Calculated properties

1. NaBa$_{3}$NbO$_{6}$ (R-3c): r2SCAN meta-GGA Fröhlich coupling constant α$_{h}$ 6.6, Fröhlich α for electrons 3.3
2. SbB$_{3}$O$_{6}$ (C2): r2SCAN meta-GGA Fröhlich coupling constant α$_{h}$ 5.2, Fröhlich α for electrons 2.7
3. Mg$_{3}$MoO$_{6}$ (R3): r2SCAN meta-GGA Fröhlich coupling constant α$_{h}$ 3.9, Fröhlich α for electrons 3.9
4. BaTiO$_{3}$ (Amm2): r2SCAN meta-GGA Fröhlich coupling constant α$_{h}$ 3.6, Fröhlich α for electrons 2.5
5. Ag$_{2}$CdSiTeS$_{3}$ (Cm): r2SCAN meta-GGA Fröhlich coupling constant α$_{h}$ 1.1, Fröhlich α for electrons 0.50